Calculated properties

When GaTlF$_6$ (R$\bar{3}$) is calculated with DFT (r2SCAN), the volume of the unit cell (hexagonal axes) is 319.7 Å³ and the number of atoms in the cell is 24.
We ran hybrid DFT (HSE06) on Fe$_2$O$_3$ (P$\bar{3}$m1) and found that its volume of the unit cell is 429.2 Å³, its number of atoms in the cell is 40 and its volume per atom is 10.73 Å³.
When Ta$_4$V$_6$GaSi (P$\bar{3}$m1) is calculated with DFT-PBEsol, the volume of the unit cell is 173.3 Å³ and the number of formula units Z is 1.
We ran PET-MAD-S 1.6 (machine-learned potential) on zinc-blende HfN and found that its volume of the unit cell is 117.3 Å³ and its number of atoms in the cell is 8.
When B2 PdCu (Pm$\bar{3}$m) is calculated with hybrid DFT (HSE06), the volume of the unit cell (2 atoms) is 27.05 Å³.
When CaCoAlSi$_2$ (I$\bar{4}$m2) is calculated with MACE-MPA-0 (machine-learned potential), the volume of the unit cell (Z = 2) is 163.1 Å³.
We ran r2SCAN+rVV10 on C8H20Cl4O6Tc (Fdd2) and found that its volume of the unit cell (Z = 8) is 3164 Å³ and its volume per atom is 10.14 Å³.
We ran PBE+U on Sr2NiSn3O9 (Fmm2) and found that its volume of the unit cell is 1606 Å³ and its number of formula units Z is 8.
We ran DFT-PBE on CuInO2 (P3m1) and found that its volume of the unit cell is 58.20 Å³, its number of atoms in the cell is 4 and its volume per atom is 14.55 Å³.
When LiLuO$_2$ (C2/m) is calculated with DFT (r2SCAN), the volume of the unit cell (24 atoms) is 283.2 Å³ and the volume per atom is 11.80 Å³.
We ran DFT (r2SCAN) on Ba$_4$CaTi$_5$O$_{15}$ (Cm) and found that its volume of the unit cell is 637.0 Å³ and its number of atoms in the cell is 50.
We ran hybrid DFT (HSE06) on YRh2Al2 (Fmmm) and found that its volume of the unit cell (20 atoms) is 354.8 Å³.
When MoFe$_2$Pt$_3$ (P4/mmm) is calculated with DFT-PBEsol, the volume of the unit cell (6 atoms) is 83.47 Å³.
When CaPaAsO2 (I4mm) is calculated with DFT (r2SCAN), the volume of the unit cell is 176.0 Å³, the number of formula units Z is 2 and the volume per atom is 17.60 Å³.
When Cu$_3$ZnV$_4$O$_{14}$ (P1) is calculated with r2SCAN+U, the volume of the unit cell (22 atoms) is 293.3 Å³.
We ran DFT-PBEsol on Sr2IrPtGa4 (Pm) and found that its volume of the unit cell (Z = 1) is 168.6 Å³.